{"formula": "Hf2TiN2", "sg": "R-3m", "case": "+1.12% shear strain between [0001] and [1-100]", "xc": "DFT (PBEsol)", "energy relative to the unstrained structure [meV per atom]": 0.579, "shear stress τ [GPa]": 1.217}